DFT results

Compound & Space group & Method & Result \\
\hline
ScV2Pt9 & P4/mmm & DFT-r2SCAN & volume of the conventional unit cell 181.4 Å³; number of atoms in the cell 12 \\
ScIn2P2Sb & P-6m2 & DFT (LDA) & unit cell volume 167.0 Å³; number of formula units Z 1 \\
MgHf2ZnAl8 & Imm2 & DFT-r2SCAN & volume of the unit cell 402.7 Å³; number of atoms in the cell 24 \\
Sr2HfTiO6 & P4/mmm & DFT-r2SCAN & unit cell volume (10 atoms) 130.0 Å³ \\